{"formula": "rhombohedral ordered GaP0.25As0.75", "sg": "R3m, rhombohedral", "case": "silicon-on-gallium substitution (SiGa) (site 4 of 4), biaxial ε∥ = -0.5% in (0001) ({111} in cubic indices), 1/16 substitution", "xc": "r²SCAN", "remark": "doubtful: it includes the strain energy of another functional's geometry", "substitution energy [eV]": 1.57}
{"formula": "tetragonal ordered MgTe0.5Se0.5", "sg": "P-4m2, tetragonal", "case": "iodine-on-tellurium substitution (ITe), 1 of 8 replaced", "xc": "PBE", "substitution energy [eV]": 1.15}
{"formula": "orthorhombic GeSiW", "sg": "Cmmm, orthorhombic", "case": "arsenic-on-silicon substitution (AsSi), 1 of 12 replaced", "xc": "LDA", "substitution energy [eV]": 0.96}
{"formula": "tetragonal B2GaP3", "sg": "I-4m2, tetragonal", "case": "sulfur-on-phosphorus substitution (SP) (next to 2 B), 1 of 15 replaced", "xc": "LDA", "remark": "doubtful: it includes the strain energy of another functional's geometry", "substitution energy [eV]": 0.54}
{"formula": "trigonal Ge5Si", "sg": "P3m1, trigonal", "case": "aluminum-on-silicon substitution (AlSi), 1 of 4 replaced", "xc": "PBEsol", "remark": "doubtful: it includes the strain energy of another functional's geometry", "substitution energy [eV]": 0.30}
{"formula": "tetragonal spinel Cr2NiO4", "case": "antimony-on-nickel substitution (SbNi), 1 of 4 replaced", "xc": "LDA", "remark": "doubtful: it includes the strain energy of another functional's geometry", "substitution energy [eV]": 1.67}
{"formula": "monoclinic NbS2Se2Sn", "sg": "P2/m, monoclinic", "case": "phosphorus-on-sulfur substitution (PS), 1 of 8 replaced", "xc": "PBE+D3(BJ)", "substitution energy [eV]": 1.61}
{"formula": "shandite-type Ni3S2Sn2", "case": "lead-on-tin substitution (PbSn) (8-fold site), 1 of 8 replaced", "xc": "PBE", "remark": "doubtful: it includes the strain energy of another functional's geometry", "substitution energy [eV]": 0.25}
{"formula": "orthorhombic N5Nb5TaZr2", "sg": "Pmm2, orthorhombic", "case": "antimony-on-niobium substitution (SbNb) (site 4 of 5), 1 of 10 replaced", "xc": "PBE", "remark": "doubtful: it includes the strain energy of another functional's geometry", "substitution energy [eV]": 4.03}
{"formula": "litharge (OPb)", "case": "aluminum-on-lead substitution (AlPb), 1 of 16 replaced", "xc": "r²SCAN", "remark": "doubtful: it includes the strain energy of another functional's geometry", "substitution energy [eV]": -1.66}
{"formula": "MgCu4Sn", "sg": "F-43m", "case": "Al substituting for Mg, 1 in 4", "xc": "MACE-MPA-0 (machine-learned potential)", "substitution energy [eV]": 0.58}
{"formula": "C15 HfNi2", "sg": "Fd-3m", "case": "Co substituting for Ni, 1 in 16", "xc": "PBE", "substitution energy [eV]": 0.16}
{"formula": "orthorhombic Si4TaTi3", "sg": "Pmmm, orthorhombic", "case": "germanium-on-silicon substitution (GeSi) (site 2 of 2), 1 of 16 replaced", "xc": "PET-MAD-S 1.6 (machine-learned potential)", "substitution energy [eV]": 0.16}
{"formula": "monoclinic HfS2Se2Te2Zr2", "sg": "C2, monoclinic", "case": "titanium-on-zirconium substitution (TiZr) (site 1 of 2), 1 of 6 replaced", "xc": "r2SCAN+D3(BJ)", "substitution energy [eV]": 0.97}
{"formula": "H4PF", "sg": "P63mc", "case": "S substituting for F, 1 in 6", "xc": "LDA", "remark": "doubtful: it includes the strain energy of another functional's geometry", "substitution energy [eV]": 4.99}
{"formula": "orthorhombic ordered Si0.5Ge0.5", "sg": "Pmma, orthorhombic", "case": "indium-on-silicon substitution (InSi), 1 of 16 replaced", "xc": "PET-OMAD-S (machine-learned potential)", "substitution energy [eV]": 0.74}